Computed values

MgMnGe (space group I4mm, No. 107) / r²SCAN / unit cell volume (Z = 2): 101.3 Å³
Pb5Ge4Si7 (space group Pm, No. 6) / r²SCAN / unit cell volume: 414.9 Å³ / number of formula units Z: 1 / volume per atom: 25.93 Å³
RuTlO4 (space group P21/c, No. 14) / r2SCAN+U / unit cell volume (Z = 4): 291.1 Å³
TiCr3B4 (space group Cm) / r²SCAN / unit cell volume: 140.2 Å³ / number of atoms in the cell: 16 / volume per atom: 8.760 Å³
strontium acetylide (SrC2) (space group P-1, No. 2) / r²SCAN / unit cell volume: 204.5 Å³ / number of atoms in the cell: 12
YbMgC2O6 (space group R-3, No. 148) / r²SCAN / unit cell volume (hexagonal axes, Z = 3): 322.2 Å³
AuKSe2O8 (space group P-1, No. 2) / MACE-MPA-0 (machine-learned potential) / unit cell volume: 234.4 Å³ / number of atoms in the cell: 12
Ac2GeI2 (space group R-3m, No. 166) / r2SCAN+D4 / unit cell volume (hexagonal axes): 618.6 Å³ / number of formula units Z: 3
Al2NiMg (space group Cmcm, No. 63) / r²SCAN / unit cell volume: 247.7 Å³ / number of formula units Z: 4
FeRu (space group P4/nmm) / MACE-MPA-0 (machine-learned potential) / unit cell volume: 102.1 Å³ / number of formula units Z: 4
Sn2HgCdAg4S4Se4 (space group P1, No. 1) / PET-MAD-S 1.6 (machine-learned potential) / unit cell volume: 419.8 Å³ / number of formula units Z: 1
Hg3MgS3Se (space group R3m, No. 160) / PET-OMat-S (machine-learned potential) / unit cell volume (hexagonal axes): 644.6 Å³ / number of formula units Z: 3
Zn3K2CsSb3 (space group P63/mcm, No. 193) / r2SCAN+rVV10 / unit cell volume: 585.5 Å³ / number of formula units Z: 2 / volume per atom: 32.53 Å³
In3PAsSb (space group Cm, No. 8) / r²SCAN / unit cell volume (12 atoms): 355.0 Å³
Zn6Au2AgTa3 (space group Cmmm, No. 65) / HSE / unit cell volume: 383.0 Å³ / number of formula units Z: 2
MnS (space group I-4m2) / HSE / unit cell volume: 88.96 Å³ / number of atoms in the cell: 4 / volume per atom: 22.24 Å³
Ga4In2SeS5 (space group Cm, No. 8) / SevenNet-l3i5+D3(BJ) (machine-learned potential) / unit cell volume: 571.2 Å³ / number of atoms in the cell: 24 / volume per atom: 23.80 Å³
InCsI2 (space group P-3m1, No. 164) / GGA-PBE / unit cell volume (Z = 1): 207.3 Å³
KTlAl2Cl8 (space group Cmmm) / GGA-PBEsol / unit cell volume: 612.4 Å³ / number of formula units Z: 2
RbKGeSe2S (space group C2/m) / r2SCAN+rVV10 / unit cell volume: 745.4 Å³ / number of formula units Z: 4
Nb2Se (space group P4/nmm, No. 129) / r2SCAN+D3(BJ) / unit cell volume: 112.2 Å³ / number of formula units Z: 2
PdCo2 (space group P-6m2, No. 187) / GGA-PBEsol / unit cell volume (6 atoms): 71.96 Å³
Au2GaTe3 (space group Cc) / r²SCAN / unit cell volume (Z = 4): 718.6 Å³
dimagnesium iron hexahydride (Mg2FeH6) (space group Fm-3m, No. 225) / PET-OMat-S (machine-learned potential) / unit cell volume: 262.3 Å³ / number of atoms in the cell: 36
HgBa2CuO4 (space group P4/mmm) / MACE-MPA-0 (machine-learned potential) / unit cell volume: 152.0 Å³ / number of atoms in the cell: 8
rutile titanium(IV) oxide / GGA-PBE / unit cell volume: 63.95 Å³ / number of formula units Z: 2
cubic perovskite silver metaniobate / r²SCAN / unit cell volume: 62.15 Å³ / number of atoms in the cell: 5
MgGeO2 (space group P4mm, No. 99) / rev-vdW-DF2 / unit cell volume: 172.9 Å³ / number of formula units Z: 3 / volume per atom: 14.41 Å³
In2B2Al3P7 (space group R3m, No. 160) / GGA-PBEsol / unit cell volume (hexagonal axes): 806.5 Å³ / number of formula units Z: 3
Cu7Pt (space group Fm-3m, No. 225) / r²SCAN / unit cell volume: 385.0 Å³ / number of formula units Z: 4 / volume per atom: 12.03 Å³
CaLiCl3 (space group Cmc21, No. 36) / HSE06+D3 / unit cell volume (Z = 4): 478.8 Å³ / volume per atom: 23.94 Å³
Sn2SrBa3O6 (space group P-3m1, No. 164) / GGA-PBEsol / unit cell volume: 234.2 Å³ / number of formula units Z: 1